Ga3Al2P3As2 (Imm2) was studied in N12, where its hole effective mass m_h* harmonically averaged over directions equals 0.254 m_0.
AgIn5S4Se4 (P-42m) was studied in DFT-PBEsol (remark: doubtful: the gap is so narrow that the bands may be inverted), where its hole effective mass m_h* harmonically averaged over directions equals 0.897 m_0.
Mg2ZrSnN4 (P2/m) was studied in DFT-PBEsol, where its hole effective mass m_h* harmonically averaged over directions equals 0.730 m_0.
Within DFT (LDA), CdAl2SeTe3 (P1) is found to have a hole effective mass m_h* harmonically averaged over directions of 0.748 m_0.
Ga5AsSb4 (I-4m2) was studied in DFT (r2SCAN), where its hole effective mass m_h* harmonically averaged over directions equals 0.056 m_0, its arithmetic mean of the Voigt and Reuss shear moduli equals 35.87 GPa, its modulus of elasticity (Hill average) equals 89.03 GPa, its elastic constant C11 equals 112.4 GPa and its elastic constant C12 equals 19.98 GPa.
Within mTASK, Ga2Al3P2Sb3 (R3m) is found to have a hole effective mass m_h* harmonically averaged over directions of 0.187 m_0.
Within DFT (r2SCAN), Li8ZrSnO8 (Amm2) (remark: doubtful) is found to have a hole effective mass m_h* harmonically averaged over directions of 5.689 m_0.
Li2AcBSe3S (Cm) was studied in AK13, where its hole effective mass m_h* harmonically averaged over directions equals 0.842 m_0.
Within DFT (LDA), C2N2S2Se (Pnma) (at 1 GPa) is found to have a hole effective mass m_h* harmonically averaged over directions of 2.018 m_0.
LiCuGa2Se4 (I-42m) was studied in DFT (r2SCAN), where its hole effective mass m_h* harmonically averaged over directions equals 0.465 m_0.
Within r2SCAN+rVV10, a 2D slab of germanous oxide (GeO) (Pca21) (1 layer) is found to have a hole effective mass m_h* harmonically averaged over directions of 1.860 m_0.
tetragonal strontium tin oxide (+1.5% biaxial strain in the (001) plane) was studied in DFT-PBEsol (remark: doubtful), where its hole effective mass m_h* harmonically averaged over directions equals 1.819 m_0.
Within DFT-PBEsol, Li2TaNbO6 (Imm2) is found to have a hole effective mass m_h* harmonically averaged over directions of 1.652 m_0.
Within PBEsol+D3(BJ), bcc Ar (Im-3m) (remark: doubtful) is found to have a hole effective mass m_h* harmonically averaged over directions of 2.779 m_0.
K3Sc2AlSb3H3 (R3) was studied in MS1 (remark: doubtful), where its hole effective mass m_h* harmonically averaged over directions equals 3.432 m_0.
Within LDA (VWN), NaLiTa2S4 (P-3m1) is found to have a hole effective mass m_h* harmonically averaged over directions of 0.616 m_0.
Within rVV10, C2H6Hg2O6Te2 (C2/c) (at 6 GPa) is found to have a hole effective mass m_h* harmonically averaged over directions of 1.050 m_0.
SiSn (I-4) (-0.8% biaxial strain in the (001) plane) was studied in GLLB-SC, where its hole effective mass m_h* harmonically averaged over directions equals 0.137 m_0.
Cs2KYBr6 (Fm-3m) was studied in DFT (r2SCAN) (remark: doubtful), where its hole effective mass m_h* harmonically averaged over directions equals 1.797 m_0.
tungsten(VI) sulfide (WS3) (P21/c) was studied in DFT-PBEsol, where its hole effective mass m_h* harmonically averaged over directions equals 1.679 m_0.
LiNbO3-type zinc tin trioxide (R3c) (+1.5% biaxial strain in the (11-20) plane) was studied in GLLB-SC, where its hole effective mass m_h* harmonically averaged over directions equals 2.184 m_0.
AsS2 (C2) was studied in r2SCAN+D3(BJ), where its hole effective mass m_h* harmonically averaged over directions equals 0.619 m_0.
Sr2SiO4 (Fddd) was studied in DFT (r2SCAN) (remark: doubtful), where its hole effective mass m_h* harmonically averaged over directions equals 2.220 m_0.
Within DFT (r2SCAN), GaAl4P5 (I-4m2) is found to have a hole effective mass m_h* harmonically averaged over directions of 0.339 m_0.